Simulation summary

crystal  space group  system  method  remark  surface energy γ [J/m2]
AgCuHgGeTe$_{4}$ (213) surface  I-4, No. 82  -  r2SCAN  -  0.34
CaIrGe2  Immm  (105) surface  r2SCAN  -  1.03
Ga$_{2}$BiSb (101) surface  I-42d, No. 122  -  r2SCAN+rVV10  -  0.70
PbSbO$_{2}$I (010) surface  P2$_{1}$/m, No. 11  10.6 Å slab  HSE06  doubtful: it includes the strain energy of another functional's geometry  0.23
Lu$_{2}$CuAl$_{3}$ (01-12) surface  R-3m, No. 166  -  r2SCAN  -  1.55
Ba$_{2}$Zn$_{3}$As$_{2}$O$_{2}$ (105) surface  I4/mmm, No. 139  terminated by a half layer of O over Zn  r2SCAN  -  0.55
IrAs3  Im-3  (100) surface, ending in half a plane of As over As and Ir  r2SCAN  -  1.39
Cs$_{3}$Hg$_{4}$ (310) surface  C2/m, No. 12  -  r2SCAN+rVV10  -  0.27
Fe$_{8}$OsBe$_{6}$Si$_{9}$ (401) surface  Cmmm, No. 65  without spin polarization  r2SCAN  -  2.32
K5ThF9  Cmc21  (111) surface  r2SCAN+rVV10  -  0.43
lead silicofluoride (PbSiF$_{6}$)  P-1, No. 2  (012) face  r2SCAN+rVV10  -  0.44
PbZrO$_{4}$ (100) surface  P2/c, No. 13  -  r2SCAN  -  1.37